Calculated properties

1. Sc$_4$Rh$_7$Ge$_6$ (space group Im$\bar{3}$m, cubic): r²SCAN mean phonon frequency (Sc) 177 cm-1, mean phonon frequency (Rh) 168 cm-1, mean phonon frequency (Ge) 191 cm-1